Computed values

r2SCAN with HSE06 band edges predicts that a native Ge interstitial (Ge$_\text{i}$) in Ca$_{4}$GeN$_{4}$ in #14 (at the defect's most favorable μ limit) (remark: further charges may be stable) has a defect formation energy E^f for a mid-gap Fermi level of 2.86 eV.